Q: What does r²SCAN+rVV10 give for NaUI4 [C2/m]?
A: The local magnetic moment on U is 2.83 μB.

Task: estimate the r²SCAN+rVV10 result for TaMo2Se4S2 [R3m].
Answer: local magnetic moment on Ta 0.26 μB

Task: estimate the r²SCAN+U result for EuCo3O6 [C2/m].
Answer: local magnetic moment on Eu 6.02 μB

Task: estimate the r²SCAN+rVV10 result for RbMnUSe3 [Cmcm].
Answer: local magnetic moment on Mn 4.04 μB and local magnetic moment on U -2.41 μB

Q: What does r²SCAN give for Ga3Cm(BO3)4 [R32]?
A: The magnetic moment per Cm site is 6.46 μB.

Task: estimate the r²SCAN result for Na4RhPu3S8 [R-3m].
Answer: local magnetic moment on Rh 0.23 μB and local magnetic moment on Pu 4.66 μB

Task: estimate the r²SCAN+rVV10 result for KTlPaCl6 [P-31c].
Answer: local magnetic moment on Pa 0.93 μB

Q: What does r²SCAN+U give for Sr3Mn2CmO8 [Amm2]?
A: The magnetic moment per Cm site is -6.43 μB.

Task: estimate the r²SCAN result for HfMn2Ga5 [I4/mmm].
Answer: local magnetic moment on Hf -0.05 μB and local magnetic moment on Mn 3.24 μB

Q: What does r²SCAN+U give for CsVF5 [C2/c]?
A: The local magnetic moment on V is 0.78 μB.

Task: estimate the r²SCAN+rVV10 result for TaI2Br5 [I4mm].
Answer: local magnetic moment on I 0.19 μB

Task: estimate the r²SCAN+rVV10 result for La6CN2 [C2/m].
Answer: local magnetic moment on C -0.05 μB

Task: estimate the r²SCAN result for Fr3Zn2F8 [R-3m].
Answer: local magnetic moment on Zn 0.12 μB

Q: What does r²SCAN+rVV10 give for CsNa2PuCl6 [R3]?
A: The local magnetic moment on Pu is 4.71 μB.

Q: What does r²SCAN+U+rVV10 give for Mn2BrCl5 [Amm2]?
A: The local magnetic moment on Mn is 3.95 μB and the local magnetic moment on Br is -0.15 μB.

Task: estimate the r²SCAN+rVV10 result for KYPuCl6 [P-31c].
Answer: local magnetic moment on Y 0.06 μB and local magnetic moment on Pu 5.37 μB

Task: estimate the r²SCAN result for NaEuS2 [R-3m].
Answer: local magnetic moment on Eu 6.32 μB and local magnetic moment on S -0.18 μB

Task: estimate the r²SCAN result for Sc3ZrFe8 [R3m].
Answer: local magnetic moment on Zr -0.88 μB

Q: What does r²SCAN give for Li2PuPd2P2 [R-3m]?
A: The local magnetic moment on Pu is 4.78 μB, the local magnetic moment on Pd is -0.07 μB and the local magnetic moment on P is -0.07 μB.

Q: What does r²SCAN give for ScTiCo2 [Fm-3m]?
A: The local magnetic moment on Sc is -0.26 μB, the local magnetic moment on Ti is -0.54 μB and the local magnetic moment on Co is 1.29 μB.

Task: estimate the r²SCAN result for NiPt2Ag [R3m].
Answer: local magnetic moment on Ni 1.11 μB

Q: What does r²SCAN give for FeRhAu [Cmcm]?
A: The local magnetic moment on Fe is 3.32 μB, the local magnetic moment on Rh is 0.85 μB and the local magnetic moment on Au is 0.08 μB.

Q: What does r²SCAN give for La8GaGe5 [I-4]?
A: The local magnetic moment on Ga is 0.13 μB.

Task: estimate the r²SCAN+rVV10 result for SrHgUBr6 [P-31c].
Answer: local magnetic moment on U 1.99 μB